First-principles data

Formula & Symmetry & System & Functional & Remark & Result & experimental value \\
\hline
Pd2Te & Pnma & - & r2SCAN & - & CIE L* 75; colour coordinate b* 5; C* value in CIELAB color space 5 & - \\
Ga4Al4N7As & Cm & - & SCAN & - & D(E) averaged from about 0.4 eV below to about 0.4 eV above EF 0.033 states/eV per atom & - \\
C4H9FNO3P & P212121 & - & r2SCAN+rVV10 shifted to the HSE06 gap & - & photon energy hν at the 1 per micron onset of direct absorption 7.68 eV; calculated absorption threshold measured from the band-gap energy 0.25 eV; photon energy hν at the 10 per micron onset of direct absorption 8.26 eV; α_dir(589 nm) 0.00 per μm; limiting efficiency of a 0.5-micrometre-thick solar cell based on the direct absorption spectrum 0.0 % & - \\
Br8KLiNp2 & P-1 & 237Np Mössbauer spectrum & r2SCAN & - & δIS (Np, rel. to NpAl2) 30 mm/s & - \\
film of Mo5Si3(110) on BaS(100) & - & - & r2SCAN+rVV10 with HSE06 band edges & this method failed a lab check: a barrier's change between two metals on one substrate & electron Schottky barrier 0.259 eV; hole Schottky barrier 2.81 eV & - \\
GaIr2LaTi & I-4m2 & - & r2SCAN & - & La 5d PDOS at EF (states/eV/La atom) 0.76; La 4f PDOS at EF (states/eV/La atom) 0.090; Ti 3d PDOS at EF (states/eV/Ti atom) 1.03; Ir 5d PDOS at EF (states/eV/Ir atom) 0.37; Ga 4s PDOS at EF (states/eV/Ga atom) 0.063; Ga 4p PDOS at EF (states/eV/Ga atom) 0.51 & - \\
Cu4SSe3 & P63/mmc & wavelength: 1064, thickness: 10 & r2SCAN+rVV10 & - & CIELAB a* -12; CIELAB b* 10; CIELAB chroma 16; planar-surface αs 60 %; light transmittance τv of a layer of thickness 10 nm under daylight illumination 46 %; energy width of the hyperbolic regime 0.43 eV & - \\
GeO4Ru & Cmmm & - & LDA & - & G-modulus 120 GPa; Young's modulus E 312 GPa & - \\
zeta′-Au5Sn & - & - & PBEsol + spin-orbit coupling & - & λep 0.47; proportion of the total e-ph coupling strength λ carried by the three lowest-lying branches 37 %; critical temperature for superconductivity 0.36 K; Tc^aniso 0.38 K; McMillan Tc 0.42 K; Allen–Dynes Tc 0.43 K & superconducting temperature = 1.1 K \\
alpha-Al2O3 & R-3c & germanium on the aluminum site neighboring fluorine on the oxygen site (Ge_Al–F_O) & HSE06 & shallow levels aren't counted & maximum stable defect charge q 2 e & - \\
Ti6FeCo & I4/mmm & - & r2SCAN & - & density of states at the Fermi energy 1.02 per eV per atom & - \\
Ag3Au3Zn2 & Cmcm & - & r2SCAN & - & free-carrier plasma energy without interband screening 6.57 eV; smallest principal Drude plasma energy ħω_p 6.25 eV; −ε1/ε2 at 633 nm 2.4; opaque-surface solar absorptance α_sol 16 %; visible light transmittance of a 10 nm film 38 %; hyperbolic window width 0.00 eV & - \\